- rhombohedral MoSiC$_2$ (R3m): PBE unit-cell volume (hexagonal axes, Z = 3) 140.5 Å³
- NbMo (Cmmm): PBE cell volume (4 atoms) 67.21 Å³
- rhombohedral Pb$_5$SiC$_2$ (R3m): PET-OMat-S (machine-learned potential) conventional cell volume (hexagonal axes, Z = 3) 622.5 Å³
- orthorhombic In$_4$PAsSb$_2$ (Amm2): PET-MAD-S 1.6 (machine-learned potential) conventional cell volume 492.8 Å³, number of atoms in the cell 16
- monoclinic Lu$_2$Ge$_2$O$_7$ (lutetium digermanate) (C2/m): SevenNet-l3i5 (machine-learned potential) unit cell volume 303.1 Å³, number of formula units Z 2, volume per atom 13.78 Å³
- monoclinic Ca$_2$La$_2$Al$_3$GaSi$_4$ (Cm): r2SCAN unit cell volume 542.5 Å³, number of formula units Z 2
- tetragonal TaCrIr$_6$ (P4/mmm): MACE-MPA-0 (machine-learned potential) unit-cell volume (Z = 1) 117.3 Å³
- trigonal CoNi$_2$InSb (P3m1): r2SCAN unit-cell volume (Z = 1) 76.37 Å³